DFT results

formula	space group	method	result	experiment
Fr<sub>2</sub>RbLuF<sub>6</sub>	#225	r²SCAN	ΔE<sub>hull</sub> 0.0 meV/atom; mass density 6.10 g/cc; ΔE<sub>f</sub> with SOC -3.533 eV/atom	-
CuFeRhO<sub>4</sub>	#20	r2SCAN+U	ΔE<sub>hull</sub> 41 meV/atom; mass density 6.40 g/cc	-
C<sub>10</sub>H<sub>11</sub>Br<sub>2</sub>CuNO<sub>5</sub>S	#2	r2SCAN+rVV10	ΔE<sub>hull</sub> 284 meV/atom; cohesive energy of the solid 4.59 eV/atom; mass density 2.41 g/cc	-
Ti<sub>17</sub>O<sub>24</sub>N<sub>6</sub>	#5	r2SCAN+U	ΔE<sub>hull</sub> 29 meV/atom; mass density 3.89 g/cc	-
Cs<sub>2</sub>Sr<sub>2</sub>BiAs	#99	r2SCAN+rVV10	ΔE<sub>hull</sub> 19 meV/atom; cohesive energy of the solid 2.79 eV/atom; mass density 4.49 g/cc; ΔE<sub>f</sub> with SOC -0.945 eV/atom	-
Sr<sub>2</sub>VWO<sub>6</sub>	#12	r2SCAN+U	ΔE<sub>hull</sub> 0.0 meV/atom; mass density 6.82 g/cc	-
YCoF<sub>7</sub>	#14	r2SCAN+U	ΔE<sub>hull</sub> 0.0 meV/atom; mass density 4.08 g/cc	-
CoTcCl6	C2/m	r2SCAN+U+rVV10	ΔE<sub>hull</sub> 26 meV/atom; mass density 3.18 g/cc	-
C<sub>5</sub>H<sub>11</sub>CuN<sub>3</sub>O<sub>3</sub>	#2	r2SCAN+rVV10	ΔE<sub>hull</sub> 234 meV/atom; cohesive energy of the solid 4.29 eV/atom; mass density 1.95 g/cc	-
MgMnGe<sub>2</sub>O<sub>6</sub>	#14	r2SCAN+U	ΔE<sub>hull</sub> 21 meV/atom; mass density 4.49 g/cc	-
C6H14O5	P21	r2SCAN+rVV10	ΔE<sub>hull</sub> 156 meV/atom; cohesive energy of the solid 4.26 eV/atom; mass density 1.47 g/cc	-
Tl3Bi2CrSe6	C2/m	r2SCAN+rVV10	ΔE<sub>hull</sub> 27 meV/atom; cohesive energy of the solid 3.23 eV/atom; mass density 7.88 g/cc; ΔE<sub>f</sub> with SOC -0.471 eV/atom	-
langasite-type Ca<sub>3</sub>Ga<sub>3</sub>NbSi<sub>2</sub>O<sub>14</sub>	-	r²SCAN	ΔE<sub>hull</sub> 10 meV/atom; cohesive energy of the solid 5.93 eV/atom; mass density 4.13 g/cc	density 4.15 g/cm³ (langasite type, single crystal, 298 K)
monoclinic Cs3AsBr6	P21/c	r2SCAN+rVV10	ΔE<sub>hull</sub> 70 meV/atom; cohesive energy of the solid 2.85 eV/atom; mass density 3.95 g/cc	-
Hg3ZrSe2Br6	P-3m1	r2SCAN+rVV10	ΔE<sub>hull</sub> 13 meV/atom; cohesive energy of the solid 2.79 eV/atom; mass density 5.81 g/cc; ΔE<sub>f</sub> with SOC -0.913 eV/atom	Hg3ZrSe2Br6 (phase not stated): density 6.16 g/cm³ (calculated from lattice parameters, X-ray density)
RuVCl<sub>6</sub>	#157	r2SCAN+U+rVV10	ΔE<sub>hull</sub> 13 meV/atom; mass density 3.26 g/cc	-